compound & symmetry & theory & result \\
\hline
Dy1 Ni2 P2 & I4/mmm & r²SCAN & volume of the conventional unit cell (Z = 2) 138.4 Å³ \\
Mo1 Ru3 & I4/mmm & SCAN+rVV10 & volume of the conventional unit cell 111.0 Å³; number of formula units Z 2 \\